Simulation summary

We ran HSE06 hybrid DFT on the H–Re complex (H_{i}–Re_{Mo}) in 2H-MoS2 and found that its net spin moment (charge +2) is 0 μB and its net spin moment (charge 0) is 0 μB. When Sr5Sn2P6 [Pbam] (evaluated at temperature T = 600 K) is calculated with r²SCAN+rVV10, the lattice thermal conductivity (a) is 1.2 W/(m K), the lattice thermal conductivity (b) is 1.2 W/(m K) and the lattice thermal conductivity (c) is 2.3 W/(m K).